First-principles data

Task: estimate the HSE06 result for MgNiGa (I4mm).
Answer: computed energy gap 0.00 eV

Task: estimate the r²SCAN result for orthorhombic intermetallic Ag2AuCu5 (Amm2) (at 15 GPa).
Answer: computed energy gap 0.00 eV

Task: estimate the HSE06 result for tetragonal ordered ZnS0.5Te0.5 (I-42d).
Answer: computed energy gap 2.42 eV
When ZnS0.5Te0.5 (alloy) is measured, the band gap is 2.36 eV.

Q: What does HSE06 give for ilmenite-type GeO3Zn (R-3)?
A: The computed energy gap is 4.42 eV.

Q: What does HSE06 give for tetragonal BBe18CuSe20 (I-42m)?
A: The computed energy gap is 3.01 eV.

Q: What does B3PW91 give for trigonal Al2Ga2NP3 (P3m1)?
A: The computed energy gap is 1.35 eV.

Task: estimate the HSE06 result for rhombohedral IPrS (R-3m) (remark: 4f levels left out).
Answer: computed energy gap 3.28 eV

Task: estimate the r²SCANh result for orthorhombic InMg2N4Sb (Pmn21).
Answer: computed energy gap 2.22 eV

Q: What does HSE06 give for trigonal cesium iron molybdenum oxide (CsFeMo2O8) (P-3)?
A: The computed energy gap is 3.96 eV.

Q: What does HSE06 give for monoclinic chromium nickel telluride (CrNi2Te4) (C2/m) (remark: doubtful)?
A: The computed energy gap is 0.00 eV.

Q: What does HSE06 give for a (100) slab of orthorhombic calcium oxide (CaO2) (Pna21) (3.5 Å film)?
A: The computed energy gap is 4.62 eV.

Q: What does HSE06 give for trigonal silver selenide (Ag2Se) (P-3m1)?
A: The computed energy gap is 0.00 eV.
Experiment gives Ag2Se (phase not stated) a band gap of 0.15 eV (298 K, direct).

Task: estimate the BLYP result for tetragonal intermetallic TiPdAl5 (P4/mmm).
Answer: computed energy gap 0.00 eV

Q: What does r²SCAN+rVV10 give for tetragonal La2OSb (P4/nmm)?
A: The computed energy gap is 0.00 eV.

Q: What does OFR2 give for cubic AsTe (Fm-3m) (+0.5% uniaxial strain along [001])?
A: The computed energy gap is 0.00 eV.

Q: What does r²SCANh give for monoclinic B5BaKO9 (P21/c) (on the r2SCAN structure)?
A: The computed energy gap is 6.49 eV.

Task: estimate the r²SCAN+rVV10 result for 4H-SZn (+2% uniaxial strain along [11-20], other dimensions held).
Answer: computed energy gap 2.58 eV
When unstrained SZn (4H, P63mc) is measured, the band gap is 3.85 eV.

Q: What does HSE06 give for RaAu2O4 (I41/a)?
A: The computed energy gap is 3.03 eV.

Q: What does r²SCAN+rVV10 give for tetragonal CF7Y (I4/mcm)?
A: The computed energy gap is 7.41 eV.

Q: What does r²SCAN+D3(BJ) give for triclinic C9H7As3 (P-1)?
A: The computed energy gap is 0.96 eV.

Q: What does HSE06 give for monoclinic Al6O12Te (C2/m)?
A: The computed energy gap is 4.10 eV.

Task: estimate the HSE06 result for orthorhombic potassium sodium gallium oxide (KNa2GaO3) (Pnma).
Answer: computed energy gap 4.31 eV

Task: estimate the HSE06 result for CeNiBiH2 (P63/mmc).
Answer: computed energy gap 0.00 eV

Task: estimate the r²SCAN result for monoclinic hafnium cobalt phosphide (Hf2CoP) (P21/m).
Answer: computed energy gap 0.00 eV

Task: estimate the HSE06 result for BeHgS2 (I-42d).
Answer: computed energy gap 2.53 eV

Q: What does r²SCAN+rVV10 give for monoclinic iridium oxide (Ir3O7) (C2/c)?
A: The computed energy gap is 0.00 eV.

Q: What does HSE06 give for trigonal calcium bismuth oxide (CaBi2O6) (P-31m)?
A: The computed energy gap is 2.63 eV.

Task: estimate the HSE06 result for tetragonal CdMgP4Si2 (I-4).
Answer: computed energy gap 2.13 eV

Q: What does sX-LDA give for tetragonal indium bismuth antimonide (In4BiSb3) (I4mm)?
A: The computed energy gap is 0.00 eV.

Task: estimate the HSE06 result for rhombohedral cesium magnesium arsenide (Cs4MgAs2) (R-3m).
Answer: computed energy gap 0.98 eV

Q: What does mBJ give for tetragonal potassium zinc cadmium fluoride (K2ZnCdF6) (P4/mmm) (2 + 2 superlattice)?
A: The computed energy gap is 6.44 eV.

Task: estimate the HSE06 result for Fr2KAgF6 (Fm-3m).
Answer: computed energy gap 3.08 eV